First-principles data

## η-AuSn₄ in Ccce
PET-OMAD-S (machine-learned potential) results
unit cell volume (20 atoms): 496.0 Å³